First-principles data

crystal  space group  theory  result
BaGeS2  Pm, no. 6  PBEsol  unit cell volume 101.5 Å³; number of atoms in the cell 4
In  P6/mmm  PET-OMAD-S (machine-learned potential)  cell volume V 26.17 Å³; number of atoms in the cell 1; volume per atom 26.17 Å³
strontium gold nitride Sr2AuN  R-3m, no. 166  rev-vdW-DF2  volume of the conventional unit cell (hexagonal axes) 293.8 Å³; number of formula units Z 3; volume per atom 24.48 Å³
V-Co-Zn compound VCo6Zn5  Cmmm, no. 65  r²SCAN  unit-cell volume 281.8 Å³; number of atoms in the cell 24